First-principles data

At the r²SCAN+rVV10 level, Sn3Sc6Te11Se (Cm) (remark: doubtful) shows a mean electron mass of 1.41 m_e.

At the mBJ level, LiPbCl3 (Pm) shows a mean electron mass of 1.14 m_e.

According to r²SCAN, ordered NaNbSe1.5S0.5 (P3m1) has a mean electron mass of 0.64 m_e.

According to r²SCAN, potassium silver nitrate (P21/c) has a mean electron mass of 2.40 m_e.

At the HSE06 level, Li2Ba2SbBi (P-6m2) shows a mean electron mass of 0.34 m_e.

According to r²SCAN, ordered Na0.5Li0.5HgF3 (R-3) has a mean electron mass of 0.55 m_e.

According to r²SCAN, PbCuScSeS2 (Cmcm) has a mean electron mass of 0.62 m_e.

According to revTPSS, Si2PN3 (P21) (with the lattice vectors of Ge2PN3) has a mean electron mass of 0.65 m_e.

According to r²SCAN+rVV10, MgSb2Te4 (R-3m) has a mean electron mass of 0.22 m_e.

According to r²SCAN, monoclinic indium germanate has a mean electron mass of 0.26 m_e.

According to r²SCAN, Cs2K2NaReO6 (C2/m) has a mean electron mass of 1.40 m_e.

According to r²SCAN+D3(BJ), Hg3Mg6Se4S2Te3 (Cm) has a mean electron mass of 0.13 m_e.

According to optPBE-vdW, gallium niobate (Pnc2) (remark: doubtful) has a mean electron mass of 1.39 m_e.

According to r²SCAN, GeSi7C8 (R3m) has a mean electron mass of 0.56 m_e.

At the r²SCAN+U level, Zn3Co2Fe12O24 (Imm2) shows a mean electron mass of 8.20 m_e.

According to r²SCAN, osmium ditelluride (Pnnm) has a mean electron mass of 0.43 m_e.

According to r²SCAN+rVV10, Pb2AlNbO6 (P4/mmm) (remark: doubtful) has a mean electron mass of 0.42 m_e.

At the optB88-vdW level, TaS2H (R3m) shows a mean electron mass of 0.43 m_e.

At the r²SCAN+U+rVV10 level, K5CrCl8 (Cmmm) shows a mean electron mass of 44.00 m_e.

According to r²SCAN, Ag2TlAsS4 (I222) has a mean electron mass of 1.09 m_e.

At the r²SCAN+SOC level, KMgCuSe2 (P2/c) shows a mean electron mass of 0.37 m_e.

According to PBEsol, K3RbCdP2 (R3m) has a mean electron mass of 0.27 m_e.

According to r²SCAN+rVV10, K3Sm3NpS8 (R-3m) has a mean electron mass of 4.40 m_e.

According to r²SCAN, Sn6SiO8 (P63mc) has a mean electron mass of 0.48 m_e.

At the PBEsol level, Cu2MnHfS4 (I-42m) (biaxially strained by -1% in the (010) plane) shows a mean electron mass of 0.82 m_e.

At the r²SCAN+rVV10 level, W2MoSe2S4 (P3m1) shows a mean electron mass of 0.66 m_e.

At the mBEEF level, Au2HgSiS3Te (Cm) (remark: doubtful) shows a mean electron mass of 0.62 m_e.

According to rev-vdW-DF2, InGaAl4Se6 (Cm) (+2.25% shear strain between [010] and [001]) has a mean electron mass of 0.26 m_e.

According to r²SCAN+rVV10, In2Sn2Se5 (C2/m) has a mean electron mass of 0.34 m_e.

According to PBEsol, Ba2ZnH6 (P-3m1) has a mean electron mass of 0.36 m_e.

At the LDA level, Cu2HgCl3I (P1) (remark: doubtful: the gap is so narrow that the bands may be inverted) shows a mean electron mass of 0.20 m_e.

According to r²SCAN, CsBa2ReO6 (R-3) has a mean electron mass of 1.40 m_e.